DFT results

According to MACE-MPA-0 (machine-learned potential), TiNi₅ (Cmmm) (-3% strain applied along the [001] axis) has a softest optical mode frequency at q = 0 (negative if unstable) of 141.6 cm-1.

According to PBEsol, Au2Ag (I41/amd) has a density of states N(E) averaged over approximately EF ± 0.4 eV of 0.312 states/eV per atom.

According to r²SCAN, cubic ye'elimite (Ca₄Al₆O₁₂(SO₄)) (I4̄3m) has an electron effective mass of 0.52 m_e.

According to r²SCAN, Gd₂Ti₄O₁₁ (C2/c) (calculated at 600 K) has a third-order force as a percentage of the second-order force for classical thermal displacements of 19, a four-phonon share of heat-carrying phonon scattering in per cent of 18 and a 100 × κC/(κP + κC) of 48.

According to r²SCAN, SrY₂Ge₂ (P4/mbm) has an electric field gradient Vzz at Y of 2.92 ×10²¹ V/m², an asymmetry parameter of the electric field gradient at Y of 0.41, an electric field gradient Vzz at Sr of 1.68 ×10²¹ V/m², an asymmetry parameter of the electric field gradient at Sr of 0.00, an absolute value of the nuclear quadrupole coupling constant of strontium of 12.4 MHz and a highest-frequency Sr NQR line of 2.07 MHz.

According to r²SCAN, NiRhSi₂ (P4mm) has a g(EF) of 0.30 per eV per atom.

At the r²SCAN with HSE06 band edges level, the point defect Hᵢ in A-type Y₂O₃ (P3̄m1) (in the growth regime where the defect forms most readily) shows a formation energy at the VBM for charge state +1 of -1.34 eV and a formation energy at the VBM for charge state -1 of 5.43 eV.

According to r²SCAN, Co₄Ir (Imma) has a m(Ir) of 0.75 μ_B.

According to r²SCAN, MgHg₂O₃ (Immm) (remark: doubtful: it relaxed to a cell whose proportions differ from the given one's by over 8%) has a calculated bandgap of 0.0 eV.

According to r²SCAN+rVV10, K₃CaY₃Te₇ (R3m) has a calculated bandgap of 0.8 eV.

According to r²SCAN with HSE06's shift, indium tin hafnium oxide glass (Sn/(In+Sn+Hf) = 0.33, Hf/(In+Sn+Hf) = 0.16) (remark: a learned potential made the glass) has a n at 633 nm of 2.072.

At the PBEsol+DMFT level, CuMnGaSe₃ (P1) shows a largest persistent d-electron local moment in the paramagnet of 4.765 μ_B and a max. instantaneous d moment of 4.790 μ_B.

At the r²SCAN+rVV10 level, Ca3PbTe4 (Pmmm) shows a minimum calcium–tellurium bond distance d_min of 3.16 angstrom and a minimum lead–tellurium bond distance d_min of 3.20 angstrom.

At the PBEsol level, NbVN₂ (P3m1) shows a softest optical mode frequency at q = 0 (negative if unstable) of 114.7 cm-1, a phonon-limited basal-plane resistivity at 300 K of 75.95 uOhm cm, a c-axis ρe-ph at 300 K of 77.06 uOhm cm, a λe-ph of 0.784 and a mean free path of electrons at 300 K of 2.243 nm.

According to r²SCAN+rVV10, RbCa₂NpBr₈ (P2/m) has a calculated minimum direct energy gap of 1.90 eV and a calculated band gap with SOC of 1.74 eV.

At the r²SCAN level, La5In2Ga (Pbam) shows a g(EF) of 0.67 per eV per atom.